formula, symmetry, method, remark, formation energy [eV atom⁻¹]
rhombohedral WYN₃, R3c, r2SCAN, -, -1.18
orthorhombic Ga₆Os₆Mn, Immm, PET-OMat-S (machine-learned potential), doubtful: it relaxed to a cell whose proportions differ from the given one's by over 8%, 0.27
rhombohedral CoTb₇I₁₂, R-3, r²SCAN+rVV10, -, -1.42
orthorhombic ZrGeSeTe₃, Cmc2₁, rev-vdW-DF2, -, -0.61